Q: What does HSE06 with spin–orbit coupling give for p-type transport in monoclinic SnIrS [P2$_1$/c, monoclinic]?
A: The Seebeck coefficient at 300 K (doping 1e+18 per cm³) is 400 μV/K, the Seebeck coefficient at 300 K (doping 1e+19 per cm³) is 211 μV/K, the Seebeck coefficient at 300 K (doping 1e+20 per cm³) is 76 μV/K and the Seebeck coefficient at 300 K (doping 1e+21 per cm³) is 32 μV/K.

Q: What does HSE06 with spin–orbit coupling give for p-type transport in trigonal Lu$_2$O$_2$S [P$\bar{3}$m1, trigonal]?
A: The Seebeck coefficient at 300 K (doping 1e+18 per cm³) is 550 μV/K, the Seebeck coefficient at 300 K (doping 1e+19 per cm³) is 355 μV/K, the Seebeck coefficient at 300 K (doping 1e+20 per cm³) is 177 μV/K and the Seebeck coefficient at 300 K (doping 1e+21 per cm³) is 61 μV/K.

Q: What does r2SCAN with spin–orbit coupling give for conduction-band electrons in tetragonal BiGaO$_3$ [P4mm, tetragonal]?
A: The Seebeck coefficient at 300 K (doping 1e+18 per cm³) is -377 μV/K, the Seebeck coefficient at 300 K (doping 1e+19 per cm³) is -188 μV/K and the Seebeck coefficient at 300 K (doping 1e+20 per cm³) is -57 μV/K.

Task: estimate the r2SCAN with spin–orbit coupling result for electrons in YTaO4 [P21/c].
Answer: Seebeck coefficient at 300 K (doping 1e+18 per cm³) -535 μV/K, Seebeck coefficient at 300 K (doping 1e+19 per cm³) -339 μV/K, Seebeck coefficient at 300 K (doping 1e+20 per cm³) -161 μV/K and Seebeck coefficient at 300 K (doping 1e+21 per cm³) -30 μV/K

Task: estimate the r2SCAN with spin–orbit coupling result for holes in InAl2Sb3 [Cc] (remark: The undoped crystal's own electrons and holes change the coefficient by 10 μV/K or more up to 10¹⁸ per cm³ at 900 K, and the second set's often at heavier doping and lower temperature too. Those values hang on the gap, and on giving electrons and holes the same relaxation time. r2SCAN usually makes a gap too narrow. HSE06 gives these bands a gap of 1.39 eV).
Answer: Seebeck coefficient at 300 K (doping 1e+18 per cm³) 428 μV/K, Seebeck coefficient at 300 K (doping 1e+19 per cm³) 236 μV/K, Seebeck coefficient at 300 K (doping 1e+20 per cm³) 84 μV/K and Seebeck coefficient at 300 K (doping 1e+21 per cm³) 29 μV/K

Task: estimate the HSE06 with spin–orbit coupling result for holes in C9H9Br2CuN2 [C2/m] (remark: The holes are so heavy that they may hop rather than move in bands, which the calculation assumes).
Answer: Seebeck coefficient at 300 K (doping 1e+18 per cm³) 723 μV/K, Seebeck coefficient at 300 K (doping 1e+19 per cm³) 524 μV/K, Seebeck coefficient at 300 K (doping 1e+20 per cm³) 326 μV/K and Seebeck coefficient at 300 K (doping 1e+21 per cm³) 130 μV/K

Q: What does HSE06 give for p-type transport in hexagonal TbCuPb [P6$_3$mc, hexagonal]?
A: The Seebeck coefficient at 300 K (doping 1e+18 per cm³) is -11 μV/K, the Seebeck coefficient at 300 K (doping 1e+19 per cm³) is -11 μV/K, the Seebeck coefficient at 300 K (doping 1e+20 per cm³) is -11 μV/K and the Seebeck coefficient at 300 K (doping 1e+21 per cm³) is 1 μV/K.

Task: estimate the r2SCAN with spin–orbit coupling result for electrons in ZnIn2SnSb4 [I-42m] (remark: The undoped crystal's own electrons and holes change the coefficient by 10 μV/K or more up to 10¹⁹ per cm³ at 600 K and up to 10¹⁹ at 900 K, and the second set's often at heavier doping and lower temperature too. Those values hang on the gap, and on giving electrons and holes the same relaxation time. r2SCAN usually makes a gap too narrow. HSE06 gives these bands a gap of 0.22 eV).
Answer: Seebeck coefficient at 300 K (doping 1e+18 per cm³) -120 μV/K, Seebeck coefficient at 300 K (doping 1e+19 per cm³) -112 μV/K and Seebeck coefficient at 300 K (doping 1e+20 per cm³) -54 μV/K

Task: estimate the r2SCAN with spin–orbit coupling result for conduction-band electrons in rhombohedral HoOF [R$\bar{3}$m, rhombohedral].
Answer: Seebeck coefficient at 300 K (doping 1e+18 per cm³) -663 μV/K, Seebeck coefficient at 300 K (doping 1e+19 per cm³) -465 μV/K, Seebeck coefficient at 300 K (doping 1e+20 per cm³) -267 μV/K and Seebeck coefficient at 300 K (doping 1e+21 per cm³) -80 μV/K

Task: estimate the r2SCAN with spin–orbit coupling result for p-type transport in rhombohedral ZnInAsTe [R3m, rhombohedral] (remark: The undoped crystal's own electrons and holes change the coefficient by 10 μV/K or more up to 10¹⁸ per cm³ at 600 K and up to 10¹⁹ at 900 K, and the second set's often at heavier doping and lower temperature too. Those values hang on the gap, and on giving electrons and holes the same relaxation time. r2SCAN usually makes a gap too narrow. HSE06 gives these bands a gap of 0.81 eV).
Answer: Seebeck coefficient at 300 K (doping 1e+18 per cm³) 456 μV/K, Seebeck coefficient at 300 K (doping 1e+19 per cm³) 262 μV/K, Seebeck coefficient at 300 K (doping 1e+20 per cm³) 101 μV/K and Seebeck coefficient at 300 K (doping 1e+21 per cm³) 33 μV/K

Task: estimate the r2SCAN with spin–orbit coupling result for conduction-band electrons in tetragonal SrCuTeF [P4/nmm, tetragonal].
Answer: Seebeck coefficient at 300 K (doping 1e+18 per cm³) -385 μV/K, Seebeck coefficient at 300 K (doping 1e+19 per cm³) -196 μV/K and Seebeck coefficient at 300 K (doping 1e+20 per cm³) -61 μV/K

Q: What does HSE06 with spin–orbit coupling give for p-type transport in tetragonal Na$_2$SrP$_4$O$_{12}$ [P4/nbm, tetragonal]?
A: The Seebeck coefficient at 300 K (doping 1e+18 per cm³) is 580 μV/K, the Seebeck coefficient at 300 K (doping 1e+19 per cm³) is 383 μV/K, the Seebeck coefficient at 300 K (doping 1e+20 per cm³) is 194 μV/K and the Seebeck coefficient at 300 K (doping 1e+21 per cm³) is 48 μV/K.